Computed values

DFT-r2SCAN run on TlNbTe2 [P-6m2], wavelength: 633, thickness: 10 finished: smallest principal plasma frequency ħω_p = 2.30 eV, transparency bandwidth above the lowest plasmon energy = 0.00 eV, power reflection coefficient at 633 nm = 36 %, Q_LSP (−ε′/ε″) at 633 nm = 0.00, lightness L* = 66, a* (redness/greenness) = -3
DFT-r2SCAN run on Al6Au2Pt [Immm, orthorhombic] finished: smallest principal plasma frequency ħω_p = 7.42 eV, solar-weighted absorptance of a planar surface = 23 %, Q_LSP (−ε′/ε″) at 633 nm = 4.08, power reflection coefficient at 633 nm = 88 %, luminous transmittance in daylight (10 nm film) = 70 %, reflectivity difference ΔR between polarisations at λ = 633 nm = 0 points
r²SCAN+rVV10 run on ClHLu [R-3m, rhombohedral] finished: smallest principal plasma frequency ħω_p = 0.42 eV, solar-weighted absorptance of a planar surface = 72 %, Q_LSP (−ε′/ε″) at 633 nm = 0.00, power reflection coefficient at 633 nm = 25 %, luminous transmittance in daylight (10 nm film) = 54 %, reflectivity difference ΔR between polarisations at λ = 633 nm = 7 points
DFT-r2SCAN run on O2Tl3 [P-3m1, trigonal], wavelength: 633, thickness: 10 finished: smallest principal plasma frequency ħω_p = 3.01 eV, power reflection coefficient at 633 nm = 32 %, Q_LSP (−ε′/ε″) at 633 nm = 0.00, lightness L* = 63, a* (redness/greenness) = 0.00, b* = -3
DFT-PBEsol run on CaHgMg4 [Cmmm, orthorhombic], wavelength: 300, thickness: 10 finished: smallest principal plasma frequency ħω_p = 5.85 eV, power reflection coefficient at 300 nm = 72 %, Q_LSP (−ε′/ε″) at 300 nm = 2.18, lightness L* = 92, a* (redness/greenness) = 1, b* = 1
DFT-PBEsol run on Ca2N [R-3m], wavelength: 633, thickness: 200 finished: smallest principal plasma frequency ħω_p = 0.95 eV, transparency bandwidth above the lowest plasmon energy = 0.30 eV, power reflection coefficient at 633 nm = 21 %, Q_LSP (−ε′/ε″) at 633 nm = 0.00, lightness L* = 56, a* (redness/greenness) = 1
DFT-PBEsol run on Na20P3Sr6 [P-3, trigonal], wavelength: 633, thickness: 10 finished: smallest principal plasma frequency ħω_p = 1.10 eV, second-highest principal plasma energy divided by the highest = 1, power reflection coefficient at 633 nm = 69 %, Q_LSP (−ε′/ε″) at 633 nm = 2.13, lightness L* = 80, a* (redness/greenness) = 5
r²SCAN+rVV10 run on BiK2Sn [P4/mmm, tetragonal] finished: smallest principal plasma frequency ħω_p = 1.08 eV, solar-weighted absorptance of a planar surface = 31 %, Q_LSP (−ε′/ε″) at 633 nm = 6.53, power reflection coefficient at 633 nm = 70 %, reflectivity difference ΔR between polarisations at λ = 633 nm = 76 points
DFT-r2SCAN run on CSbY3 [Cmcm, orthorhombic], wavelength: 633, thickness: 10 finished: smallest principal plasma frequency ħω_p = 1.76 eV, power reflection coefficient at 633 nm = 37 %, Q_LSP (−ε′/ε″) at 633 nm = 0.00, lightness L* = 68, a* (redness/greenness) = -1, b* = 0.00
DFT-r2SCAN run on GeLiMgPt [F-43m, cubic] finished: smallest principal plasma frequency ħω_p = 6.44 eV, solar-weighted absorptance of a planar surface = 38 %, Q_LSP (−ε′/ε″) at 532 nm = 0.00, power reflection coefficient at 532 nm = 15 %, luminous transmittance in daylight (10 nm film) = 75 %, reflectivity difference ΔR between polarisations at λ = 532 nm = 0 points
DFT-r2SCAN run on LiAuSb [F-43m] finished: smallest principal plasma frequency ħω_p = 6.34 eV, solar-weighted absorptance of a planar surface = 35 %, Q_LSP (−ε′/ε″) at 300 nm = 0.00, power reflection coefficient at 300 nm = 37 %, luminous transmittance in daylight (10 nm film) = 74 %
DFT-r2SCAN run on Hg3K3Na2 [P63/mcm, hexagonal] finished: smallest principal plasma frequency ħω_p = 2.83 eV, solar-weighted absorptance of a planar surface = 29 %, Q_LSP (−ε′/ε″) at 633 nm = 2.15, power reflection coefficient at 633 nm = 78 %, luminous transmittance in daylight (10 nm film) = 65 %, reflectivity difference ΔR between polarisations at λ = 633 nm = 12 points
DFT-PBEsol run on CuLuSi [P63/mmc, hexagonal], wavelength: 633, thickness: 10 finished: smallest principal plasma frequency ħω_p = 2.72 eV, second-highest principal plasma energy divided by the highest = 1, power reflection coefficient at 633 nm = 66 %, Q_LSP (−ε′/ε″) at 633 nm = 0.68, lightness L* = 77, a* (redness/greenness) = 8
r²SCAN+rVV10 run on BaIPb [P4/nmm, tetragonal] finished: smallest principal plasma frequency ħω_p = 0.43 eV, solar-weighted absorptance of a planar surface = 44 %, Q_LSP (−ε′/ε″) at 633 nm = 0.00, power reflection coefficient at 633 nm = 64 %
DFT-PBEsol run on BaMg2Al3 [P6/mmm], wavelength: 250, thickness: 10 finished: smallest principal plasma frequency ħω_p = 5.22 eV, second-highest principal plasma energy divided by the highest = 0.99, power reflection coefficient at 250 nm = 70 %, Q_LSP (−ε′/ε″) at 250 nm = 1.82, lightness L* = 86, a* (redness/greenness) = 0.00
DFT-PBEsol run on NbPdSn [F-43m, cubic], wavelength: 633, thickness: 10 finished: smallest principal plasma frequency ħω_p = 3.33 eV, second-highest principal plasma energy divided by the highest = 1, power reflection coefficient at 633 nm = 61 %, Q_LSP (−ε′/ε″) at 633 nm = 0.00, lightness L* = 83, a* (redness/greenness) = -2
DFT-r2SCAN run on MoO6Re [Fm-3m, cubic] finished: smallest principal plasma frequency ħω_p = 4.82 eV, solar-weighted absorptance of a planar surface = 47 %, Q_LSP (−ε′/ε″) at 633 nm = 0.00, power reflection coefficient at 633 nm = 3 %, luminous transmittance in daylight (10 nm film) = 90 %, reflectivity difference ΔR between polarisations at λ = 633 nm = 0 points
DFT-PBEsol run on UScC2 [R-3m], wavelength: 633, thickness: 10 finished: smallest principal plasma frequency ħω_p = 2.11 eV, second-highest principal plasma energy divided by the highest = 0.54, power reflection coefficient at 633 nm = 44 %, Q_LSP (−ε′/ε″) at 633 nm = 0.00, lightness L* = 73, a* (redness/greenness) = -2
r²SCAN+rVV10 run on PdBr2F [Immm] finished: smallest principal plasma frequency ħω_p = 1.95 eV, solar-weighted absorptance of a planar surface = 51 %, Q_LSP (−ε′/ε″) at 1550 nm = 2.18, power reflection coefficient at 1550 nm = 44 %, reflectivity difference ΔR between polarisations at λ = 1550 nm = 74 points
DFT-r2SCAN run on ScTiN2 [P4/mmm] finished: smallest principal plasma frequency ħω_p = 5.83 eV, solar-weighted absorptance of a planar surface = 46 %, Q_LSP (−ε′/ε″) at 633 nm = 0.00, power reflection coefficient at 633 nm = 16 %, luminous transmittance in daylight (10 nm film) = 71 %, reflectivity difference ΔR between polarisations at λ = 633 nm = 15 points
DFT-PBEsol run on BaO3Ta [Pm-3m, cubic], wavelength: 633, thickness: 200 finished: smallest principal plasma frequency ħω_p = 4.95 eV, transparency bandwidth above the lowest plasmon energy = 0.00 eV, power reflection coefficient at 633 nm = 17 %, Q_LSP (−ε′/ε″) at 633 nm = 0.00, lightness L* = 56, a* (redness/greenness) = -19
r²SCAN+rVV10 run on YCCl [C2/m] finished: smallest principal plasma frequency ħω_p = 0.19 eV, solar-weighted absorptance of a planar surface = 51 %, Q_LSP (−ε′/ε″) at 633 nm = 0.00, power reflection coefficient at 633 nm = 38 %, luminous transmittance in daylight (10 nm film) = 93 %, reflectivity difference ΔR between polarisations at λ = 633 nm = 83 points
DFT-PBEsol run on AlZn [P-6m2, hexagonal], wavelength: 633, thickness: 10 finished: smallest principal plasma frequency ħω_p = 9.39 eV, second-highest principal plasma energy divided by the highest = 0.87, power reflection coefficient at 633 nm = 92 %, Q_LSP (−ε′/ε″) at 633 nm = 2.88, lightness L* = 97, a* (redness/greenness) = 0.00
DFT-r2SCAN run on HfTe3 [P21/m], wavelength: 633, thickness: 10 finished: smallest principal plasma frequency ħω_p = 0.77 eV, power reflection coefficient at 633 nm = 41 %, Q_LSP (−ε′/ε″) at 633 nm = 0.00, lightness L* = 67, a* (redness/greenness) = 1, b* = 8
DFT-PBEsol run on CaMgAl [Imma], wavelength: 300, thickness: 10 finished: smallest principal plasma frequency ħω_p = 4.66 eV, second-highest principal plasma energy divided by the highest = 0.78, power reflection coefficient at 300 nm = 60 %, Q_LSP (−ε′/ε″) at 300 nm = 0.97, lightness L* = 84, a* (redness/greenness) = 2
DFT-r2SCAN run on rock-salt HfN [Fm-3m] finished: smallest principal plasma frequency ħω_p = 9.33 eV, solar-weighted absorptance of a planar surface = 8 %, Q_LSP (−ε′/ε″) at 633 nm = 10.89, power reflection coefficient at 633 nm = 96 %, luminous transmittance in daylight (10 nm film) = 59 %
r²SCAN+rVV10 run on Cs2SbBr6 [Fm-3m] finished: smallest principal plasma frequency ħω_p = 1.45 eV, solar-weighted absorptance of a planar surface = 87 %, Q_LSP (−ε′/ε″) at 633 nm = 0.00, power reflection coefficient at 633 nm = 12 %
DFT-PBEsol run on BCrMo [Fmmm, orthorhombic], wavelength: 250, thickness: 10 finished: smallest principal plasma frequency ħω_p = 4.39 eV, second-highest principal plasma energy divided by the highest = 0.83, power reflection coefficient at 250 nm = 59 %, Q_LSP (−ε′/ε″) at 250 nm = 0.45, lightness L* = 80, a* (redness/greenness) = 2
DFT-PBEsol run on Cd2Li2Zn [R-3m, rhombohedral], wavelength: 250, thickness: 10 finished: smallest principal plasma frequency ħω_p = 6.25 eV, second-highest principal plasma energy divided by the highest = 1, power reflection coefficient at 250 nm = 73 %, Q_LSP (−ε′/ε″) at 250 nm = 2.20, lightness L* = 81, a* (redness/greenness) = 3
r²SCAN+rVV10 run on C4KTl [Immm, orthorhombic] finished: smallest principal plasma frequency ħω_p = 0.26 eV, solar-weighted absorptance of a planar surface = 37 %, Q_LSP (−ε′/ε″) at 633 nm = 0.95, power reflection coefficient at 633 nm = 70 %, reflectivity difference ΔR between polarisations at λ = 633 nm = 58 points
r²SCAN+rVV10 run on AgAlCl5 [I-4, tetragonal] finished: smallest principal plasma frequency ħω_p = 0.17 eV, solar-weighted absorptance of a planar surface = 73 %, Q_LSP (−ε′/ε″) at 633 nm = 0.00, power reflection coefficient at 633 nm = 30 %, reflectivity difference ΔR between polarisations at λ = 633 nm = 61 points
DFT-r2SCAN run on Li2Sb [Pmmn, orthorhombic] finished: smallest principal plasma frequency ħω_p = 0.78 eV, solar-weighted absorptance of a planar surface = 55 %, Q_LSP (−ε′/ε″) at 555 nm = 0.00, power reflection coefficient at 555 nm = 47 %, reflectivity difference ΔR between polarisations at λ = 555 nm = 70 points